DFT results

crystal; symmetry; functional; bulk modulus B [GPa]
K3NaN4Cl2; Cm; PET-MAD-S 1.6 (machine-learned potential); 20
copper phosphide (Cu2P7); C2/m; r2SCAN; 78
Ba2ZnReO6; Fm-3m; r2SCAN; 145
SrFe5OsO11; P63mc; r2SCAN+U; 134
intermetallic Mg3RuIr2Sn3; P-62m; r2SCAN; 127
SrCuSb; P-6m2; PBEsol; 55
barium yttrium oxide; Cmcm; r2SCAN; 123
intermetallic Mn5Co3; Cmmm; r2SCAN; 145
Sc6AsS5; C2/m; r2SCAN; 103
magnesium rhodium carbide (MgRh3C); Pm-3m; r2SCAN; 218
C11H9CuN2O6P; P-1; r2SCAN+rVV10; 18
Pb5C4Ge; I-4m2; PET-MAD-S 1.6 (machine-learned potential); 68